First-principles data

We ran r²SCAN on BaAuAl2 (space group Cmcm) and found that its phonon energy below which half of the resistivity at 77 K lies is 10 meV.

When ScMgPd2 (space group P4/mmm) is calculated with r²SCAN, the phonon energy below which half of the resistivity at 77 K lies is 9.6 meV.

We ran r²SCAN on CuAl (space group Cmcm) and found that its phonon energy below which half of the resistivity at 77 K lies is 11 meV.

We ran r²SCAN on MgZr4Rh (space group P4/mmm) and found that its phonon energy below which half of the resistivity at 77 K lies is 10 meV.

When IrAuSn2 (space group P-3m1) is calculated with PBEsol+SOC, the phonon energy below which half of the resistivity at 77 K lies is 7.4 meV.

When Li2AgSn2 (space group I41/amd) is calculated with PBEsol+SOC, the phonon energy below which half of the resistivity at 77 K lies is 8.0 meV.

When ThRhSi3 (space group I4mm) is calculated with r²SCAN, the phonon energy below which half of the resistivity at 77 K lies is 15 meV.

When Sc4RhIr2 (space group R-3m) is calculated with PBEsol+SOC, the phonon energy below which half of the resistivity at 77 K lies is 13 meV.

When ScHfN2 (space group P4/mmm) is calculated with r²SCAN, the phonon energy below which half of the resistivity at 77 K lies is 17 meV.

We ran r²SCAN on YZr4N4 (space group I4/m) and found that its phonon energy below which half of the resistivity at 77 K lies is 22 meV.

When MgIn (space group P4/mmm) is calculated with r²SCAN, the phonon energy below which half of the resistivity at 77 K lies is 9.2 meV.

We ran PBEsol+SOC on Ba2TaO4 (space group I4/mmm) and found that its phonon energy below which half of the resistivity at 77 K lies is 13 meV.

When ZrTaN (space group P4/nmm) is calculated with PBEsol+SOC, the phonon energy below which half of the resistivity at 77 K lies is 18 meV.